formula, symmetry, system, theory, calculated HOMO-LUMO energy gap ΔEHL [eV]
chalcopyrite cadmium tin phosphide, "I4̄2d, #122", "As substituting for Sn (As_Sn), substituted fraction x = 1/8", GGA-PBEsol, 0.000